First-principles data

## alpha-platinum(IV) oxide (P63mc)
r²SCAN+D4 results
interlayer slip barrier per unit area: 2.70 meV Å⁻²

## HfBr2F2 (P4/mmm)
r²SCAN+rVV10 results
interlayer slip barrier per unit area: 3.25 meV Å⁻²
sliding barrier ΔE_slide (larger value if there are two inequivalent gaps): 3.25 meV Å⁻²

## In3Te4 (R-3m)
r²SCAN+rVV10 results
interlayer slip barrier per unit area: 1.88 meV Å⁻²

## ZrSe3 (zirconium triselenide) (P21/m)
r²SCAN+D4 results
interlayer slip barrier per unit area: 2.05 meV Å⁻²
sliding barrier ΔE_slide (larger value if there are two inequivalent gaps): 2.05 meV Å⁻²

## GeSe (germanium monoselenide) (Pmn21)
r²SCAN+D4 results
interlayer slip barrier per unit area: 1.12 meV Å⁻²

## CaGeCl6 (P312)
vdW-DF-cx results
interlayer slip barrier per unit area: 0.60 meV Å⁻²
sliding barrier ΔE_slide (larger value if there are two inequivalent gaps): 0.60 meV Å⁻²

## PtTeS (P3m1)
r²SCAN+D4 results
interlayer slip barrier per unit area: 9.18 meV Å⁻²

## MgGa2Te4 (R-3m)
r²SCAN+rVV10 results
interlayer slip barrier per unit area: 1.88 meV Å⁻²